{"compound": "Sr2Pb2ErCu3O8", "space_group": "P4/mmm", "method": "r2SCAN", "TN (without 4f moments) [K]": 236, "MFA critical temperature neglecting the 4f magnetic moments [K]": 398, "Weiss constant θ without 4f-electron moments [K]": -331, "energy width of the spin-wave spectrum [meV]": 468, "maximum spin-wave velocity [km/s]": 150}